Simulation summary

Q: What does SCAN give for cubic BaTiO3 [Pm-3m]?
A: The volume of the unit cell is 63.50 Å³ and the number of formula units Z is 1.

Q: What does r²SCAN give for Ca₃UO₆ (tricalcium uranate) [P2₁/c]?
A: The cell volume is 282.4 Å³ and the number of atoms in the cell is 20.

Q: What does r²SCAN give for V₃NiS₆ [R3̄]?
A: The unit-cell volume (hexagonal axes, Z = 3) is 509.7 Å³.

Task: estimate the GGA-PBEsol result for ZrWN₂ [R3̄m].
Answer: volume of the conventional unit cell (hexagonal axes, Z = 3) 129.4 Å³ and volume per atom 10.78 Å³

Task: estimate the MACE-MPA-0 (machine-learned potential) result for Hf₂SnSe₆ [Immm].
Answer: conventional cell volume (Z = 2) 431.2 Å³

Task: estimate the HSE result for ordered GaP₀.₂Sb₀.₈ [R3m].
Answer: volume of the unit cell (hexagonal axes, 30 atoms) 815.2 Å³ and volume per atom 27.17 Å³

Q: What does r2SCAN+rVV10 give for VWReB₆ [R3̄m]?
A: The cell volume (hexagonal axes, Z = 6) is 466.6 Å³.

Q: What does r2SCAN+rVV10 give for TiMoSeTe₃ [P6̄m2]?
A: The unit cell volume is 303.6 Å³, the number of formula units Z is 2 and the volume per atom is 25.30 Å³.

Q: What does BEEF-vdW give for NiSi (nickel monosilicide) [C2/m]?
A: The volume of the unit cell is 196.2 Å³ and the number of formula units Z is 8.

Task: estimate the HSE result for K₃NbSe₂Te₂ [Fmm2].
Answer: conventional cell volume (Z = 4) 1188 Å³ and volume per atom 37.13 Å³

Task: estimate the r2SCAN+U result for CuMoO₄ (copper molybdate) [C2/c].
Answer: unit cell volume 395.3 Å³, number of formula units Z 4 and volume per atom 16.47 Å³

Task: estimate the r2SCAN+rVV10 result for CsAgTcBr₆ [P312].
Answer: unit cell volume 334.2 Å³, number of atoms in the cell 9 and volume per atom 37.13 Å³